Formula	Space group	Case	Theory	Tensile surface stress averaged over directions [N/m]
Fe4ScSi2	#58	(100) facet, outermost layer a half-occupied layer of Sc, subsurface Fe	DFT-r2SCAN	1.0
BiTe2Br4	#2	(-111) facet, outermost layer Br, subsurface Br and Br	r2SCAN+rVV10	0.2